r2SCAN run on Ti2Fe4SnC in P4/mmm finished: unit-cell volume (8 atoms) = 92.92 Å³